{"formula": "LiMg2TcN4", "sg": "Pmn21", "xc": "DFT (r2SCAN)", "unit cell volume [Å³]": 200.0, "number of formula units Z": 2}
{"formula": "InGaN2", "sg": "P-4m2", "xc": "GFN1-xTB (tight binding)", "unit cell volume [Å³]": 59.33, "number of formula units Z": 1, "volume per atom [Å³]": 14.83}
{"formula": "Al3CrO6", "sg": "R3", "xc": "r2SCAN+U", "unit cell volume (hexagonal axes) [Å³]": 264.6, "number of atoms in the cell": 30, "volume per atom [Å³]": 8.820}
{"formula": "KPu2SnBr8", "sg": "P2/m", "xc": "r2SCAN+rVV10", "unit cell volume [Å³]": 430.2, "number of formula units Z": 1}
{"formula": "BeZn6Se7", "sg": "R3m", "xc": "DFT-PBEsol", "unit cell volume (hexagonal axes, Z = 3) [Å³]": 906.5}
{"formula": "wurtzite indium nitride", "xc": "DFT-PBE", "unit cell volume [Å³]": 63.87, "number of formula units Z": 2}
{"formula": "ScPb2PTe6", "sg": "Fm-3m", "xc": "DFT-PBEsol", "unit cell volume [Å³]": 1231, "number of formula units Z": 4}
{"formula": "Tl2Cu2SnSe4", "sg": "Fmm2", "xc": "DFT (r2SCAN)", "unit cell volume [Å³]": 900.2, "number of atoms in the cell": 36}
{"formula": "SrPtZn", "sg": "P63/mmc", "xc": "DFT (r2SCAN)", "unit cell volume (Z = 2) [Å³]": 141.9, "volume per atom [Å³]": 23.64}
{"formula": "HZO", "sg": "P21/c", "xc": "DFT (r2SCAN)", "unit cell volume [Å³]": 151.7, "number of atoms in the cell": 12}
{"formula": "Li2InAl", "sg": "F-43m", "xc": "DFT (r2SCAN)", "unit cell volume [Å³]": 283.2, "number of formula units Z": 4}
{"formula": "ZrNbAs", "sg": "I4/mmm", "xc": "optB88-vdW", "unit cell volume [Å³]": 223.4, "number of formula units Z": 4}
{"formula": "TaSiC2", "sg": "P3m1", "xc": "PET-OMat-S (machine-learned potential)", "unit cell volume (12 atoms) [Å³]": 144.5}
{"formula": "LaB3O6", "sg": "Cc", "xc": "hybrid DFT (HSE06)", "unit cell volume (40 atoms) [Å³]": 376.8}
{"formula": "Ag3CuBr8", "sg": "R-3m", "xc": "OFR2", "unit cell volume (hexagonal axes, Z = 3) [Å³]": 883.0, "volume per atom [Å³]": 24.53}
{"formula": "NbMo7", "sg": "P4/mmm", "xc": "AM05", "unit cell volume (Z = 1) [Å³]": 124.0}
{"formula": "IrCu2Al", "sg": "P4/mmm", "xc": "DFT-PBE", "unit cell volume (4 atoms) [Å³]": 52.53, "volume per atom [Å³]": 13.13}
{"formula": "L12 YPd3", "xc": "hybrid DFT (HSE06)", "unit cell volume (Z = 1) [Å³]": 68.75}
{"formula": "nitrogen dioxide", "sg": "P-1", "xc": "optB86b-vdW", "unit cell volume [Å³]": 76.95, "number of atoms in the cell": 6}
{"formula": "Ba3BiO5", "sg": "P21/c", "xc": "r2SCAN+rVV10", "unit cell volume (Z = 4) [Å³]": 699.5}
{"formula": "potassium phosphide", "sg": "P63/mmc", "xc": "TPSSh", "unit cell volume [Å³]": 288.6, "number of atoms in the cell": 8}
{"formula": "lithium hexafluorohafnate", "sg": "P-31m", "xc": "hybrid DFT (HSE06)", "unit cell volume (Z = 1) [Å³]": 98.98}
{"formula": "Ca3HfZr2N6", "sg": "C2/m", "xc": "hybrid DFT (HSE06)", "unit cell volume (Z = 2) [Å³]": 314.8}
{"formula": "CsK2Cu3As2", "sg": "R-3m", "xc": "hybrid DFT (HSE06)", "unit cell volume (hexagonal axes, 24 atoms) [Å³]": 642.3}
{"formula": "Sr2Mn2SnO8", "sg": "C2/m", "xc": "PET-OMat-S+D3(BJ) (machine-learned potential)", "unit cell volume (26 atoms) [Å³]": 354.6}
{"formula": "YInSe3", "sg": "Cm", "xc": "BEEF-vdW", "unit cell volume [Å³]": 310.8, "number of atoms in the cell": 10}
{"formula": "BaYAgSSe2", "sg": "Cmcm", "xc": "MACE-MPA-0 (machine-learned potential)", "unit cell volume [Å³]": 633.8, "number of atoms in the cell": 24}
{"formula": "dithallium tritelluride", "sg": "Pnma", "xc": "DFT (r2SCAN)", "unit cell volume (Z = 4) [Å³]": 728.4}
{"formula": "Pb2TiOF6", "sg": "P1", "xc": "DFT (r2SCAN)", "unit cell volume (20 atoms) [Å³]": 288.6}
{"formula": "Zr2SnB2", "sg": "Cmmm", "xc": "DFT (r2SCAN)", "unit cell volume [Å³]": 157.2, "number of formula units Z": 2, "volume per atom [Å³]": 15.72}
{"formula": "BaSrCdLaTe4", "sg": "P2/m", "xc": "DFT (r2SCAN)", "unit cell volume (Z = 1) [Å³]": 291.4}
{"formula": "InGa3N4", "sg": "R3m", "xc": "r2SCAN+D4", "unit cell volume (hexagonal axes) [Å³]": 294.4, "number of formula units Z": 3}